DFT results

Hg8S6TeSe (Pm) was studied in r²SCAN, where its volume of the conventional unit cell (16 atoms) equals 440.7 Å³. Within r2SCAN+U, Ca$_3$Fe$_2$O$_5$Br$_2$ (I4/mmm) is found to have a unit cell volume (24 atoms) of 386.2 Å³ and a volume per atom of 16.09 Å³. RaBa23Bi15O60(NO4) (R3m) was studied in r²SCAN, where its conventional cell volume (hexagonal axes, 312 atoms) equals 5700 Å³. Within B1WC, Sc$_2$Al$_3$AgSe$_8$ (Imm2) is found to have a volume of the unit cell (Z = 2) of 633.3 Å³ and a volume per atom of 22.62 Å³. PbRuS$_4$ (Cmmm) was studied in MACE-MPA-0 (machine-learned potential), where its unit cell volume (Z = 2) equals 276.8 Å³. Ta6GeTe2 (I4/mmm) was studied in GGA-PBE, where its conventional cell volume (Z = 2) equals 374.9 Å³. GaAlP2 (P-4m2) was studied in RPBE, where its cell volume equals 172.6 Å³ and its number of formula units Z equals 2. Within MACE-MPA-0 (machine-learned potential), CdSc2O4 (R3m) is found to have a conventional cell volume (hexagonal axes, 42 atoms) of 582.4 Å³. GeSbSe$_3$ (R$\bar{3}$) was studied in HSE06+D3(BJ), where its volume of the unit cell (hexagonal axes) equals 754.7 Å³, its number of atoms in the cell equals 30 and its volume per atom equals 25.16 Å³. Within GGA-PBEsol, Ca2Si (Fm-3m) is found to have a unit-cell volume (12 atoms) of 357.5 Å³. Within r2SCAN+rVV10, BaI$_4$ (Cm) is found to have a cell volume (10 atoms) of 449.2 Å³. Within r²SCAN, KYF$_4$ (P4/mmm) is found to have a conventional cell volume of 90.84 Å³ and a number of atoms in the cell of 6. Within GGA-PBEsol, Ga$_7$P$_2$N$_2$Sb$_3$ (R3m) is found to have a unit cell volume (hexagonal axes, 42 atoms) of 874.7 Å³. CsMnPtF$_5$ (Imma) was studied in PBE+U, where its conventional cell volume equals 584.6 Å³, its number of atoms in the cell equals 32 and its volume per atom equals 18.27 Å³. Within PBE+D3(BJ), Mo$_3$WSe$_{12}$ (P4) is found to have a unit cell volume of 437.5 Å³ and a number of formula units Z of 1. Within r²SCAN, ordered Hf$_{0.5}$Zr$_{0.5}$N (P$\bar{6}$m2) is found to have a conventional cell volume of 47.34 Å³ and a number of atoms in the cell of 4. BaFe$_2$Se$_3$ (Pnma) was studied in B3LYP, where its volume of the unit cell (24 atoms) equals 670.6 Å³ and its volume per atom equals 27.94 Å³. Within PBE0, trirutile MgTa$_2$O$_6$ is found to have a cell volume V of 204.8 Å³ and a number of formula units Z of 2. Within LDA, ICl (P2$_1$/c) is found to have a unit cell volume of 478.6 Å³ and a number of formula units Z of 8. Within SOGGA, RbErS$_2$ (R$\bar{3}$m) (remark: doubtful: the cell may not be fully relaxed) is found to have a volume of the conventional unit cell (hexagonal axes) of 311.5 Å³, a number of formula units Z of 3 and a volume per atom of 25.96 Å³. FeCu$_2$Ga$_3$ (P4/mmm) was studied in PET-OMat-S (machine-learned potential), where its unit cell volume equals 78.88 Å³ and its number of formula units Z equals 1. Within PET-OMAD-S (machine-learned potential), SiGe$_2$ (C222$_1$) is found to have a cell volume V of 461.0 Å³, a number of atoms in the cell of 24 and a volume per atom of 19.21 Å³. Within GGA-PBE, ordered GeTe$_{0.5}$S$_{0.5}$ (Pm) is found to have a unit cell volume (4 atoms) of 105.6 Å³ and a volume per atom of 26.40 Å³. Within GGA-PBEsol, ScTi$_2$Ni$_3$ (P4/mmm) is found to have a unit cell volume (6 atoms) of 83.49 Å³.